First-principles data

compound & space group & system & functional & remark & binding energy (positive = bound) for (Al_Hf-Sc_Hf)× from Al_Hf× + Sc_Hf× [eV] \\
\hline
monoclinic hafnium dioxide & P2₁/c & Al-Sc pair (Al_Hf–Sc_Hf) & hybrid DFT (HSE06) & the host may rearrange around Al_Hf–Sc_Hf(0) & 1.64 \\